Calculations on the (101) face of Mg3Ag4 (I4/mmm) (outermost layer Ag, subsurface Ag and Mg) with r2SCAN yield an outer atoms move out from slab middle (Ag) of -0.19 Å.